Calculated properties

* triclinic thallium titanium tin chloride TlTiSn$_2$Cl$_8$ (space group No. 2): HSE largest unsigned sphere-projected magnetic moment among titanium sites 0.81 μ_B
* monoclinic intermetallic Ba$_5$Bi$_2$ (space group No. 15): HSE largest unsigned sphere-projected magnetic moment among barium sites 0.12 μ_B
* trigonal mercury nickel bromide HgNi$_2$Br$_6$ (space group No. 162): HSE largest unsigned sphere-projected magnetic moment among nickel sites 1.65 μ_B
* triclinic Tl$_2$NiAs$_2$O$_6$ (space group No. 2): HSE largest unsigned sphere-projected magnetic moment among nickel sites 1.68 μ_B
* tetragonal lithium strontium tungsten fluoride LiSrWF$_8$ (space group No. 82): HSE largest unsigned sphere-projected magnetic moment among tungsten sites 0.50 μ_B
* monoclinic lead manganese rhenium oxide Pb$_2$MnReO$_6$ (space group No. 12): HSE largest unsigned sphere-projected magnetic moment among manganese sites 4.21 μ_B, largest unsigned sphere-projected magnetic moment among rhenium sites 0.40 μ_B
* tetragonal KMnBr$_2$Cl (space group No. 123): HSE largest unsigned sphere-projected magnetic moment among manganese sites 4.42 μ_B
* triclinic sodium iron bromide NaFe$_2$Br$_8$ (space group No. 2): HSE largest unsigned sphere-projected magnetic moment among iron sites 3.89 μ_B, largest unsigned sphere-projected magnetic moment among bromine sites 0.19 μ_B
* triclinic CuMn$_2$Fe$_3$(PO$_4$)$_6$ (space group No. 1): HSE largest unsigned sphere-projected magnetic moment among iron sites 4.00 μ_B, largest unsigned sphere-projected magnetic moment among manganese sites 3.47 μ_B, largest unsigned sphere-projected magnetic moment among copper sites 1.15 μ_B, largest unsigned sphere-projected magnetic moment among oxygen sites 0.16 μ_B
* monoclinic K$_2$NiCl$_2$F$_2$ (space group No. 12): HSE largest unsigned sphere-projected magnetic moment among nickel sites 1.68 μ_B
* triclinic CoTcO$_4$Br (space group No. 2): HSE largest unsigned sphere-projected magnetic moment among cobalt sites 2.57 μ_B
* MgVP2O7 (space group P-1): HSE largest unsigned sphere-projected magnetic moment among vanadium sites 2.27 μ_B